First-principles data

Task: estimate the r2SCAN result for VCuAl2 in P4/mmm.
Answer: formation energy relative to the convex hull 0.0 meV/atom, E_coh 4.25 eV per atom, Fermi-level density of states 0.33 per eV per atom, unrenormalised electronic heat capacity coefficient 3.12 mJ/(mol K²) and mass density 5.13 g/cm³

Task: estimate the r2SCAN result for ZrTa2NbB4 in Pmm2.
Answer: formation energy relative to the convex hull 26 meV/atom, E_coh 7.43 eV per atom, Fermi-level density of states 0.23 per eV per atom, unrenormalised electronic heat capacity coefficient 4.24 mJ/(mol K²), mass density 10.36 g/cm³ and formation enthalpy with spin-orbit coupling -0.831 eV per atom

Q: What does PBEsol give for tetragonal W3V in P4/mmm, tetragonal?
A: The lowest ω_opt(Γ) (< 0 if imaginary) is 154.0 1/cm, the αV/3 (300 K) is 4.676 10⁻⁶/K, the mode-averaged Grüneisen parameter at T = 300 K is 1.606, the Cp at 300 K is 94.64 J/(mol K) and the entropy at 298.15 K is 120.32 J/(mol K).

Q: What does r2SCAN give for tetragonal Cu5Au2Zn in I4/mmm, tetragonal?
A: The formation energy relative to the convex hull is 35 meV/atom, the E_coh is 3.52 eV per atom, the Fermi-level density of states is 0.28 per eV per atom, the unrenormalised electronic heat capacity coefficient is 5.36 mJ/(mol K²), the mass density is 12.2 g/cm³ and the formation enthalpy with spin-orbit coupling is -0.055 eV per atom.